First-principles data

At the SG4 level, La<sub>4</sub>AuGa [#123] shows a near-Fermi-level density of states (DOS, window half-width ≈ 0.2 eV) of 1.036 states/eV per atom.